LiCuTe in F-43m, (100) surface; r2SCAN meta-GGA; surface energy: 0.6 J/m2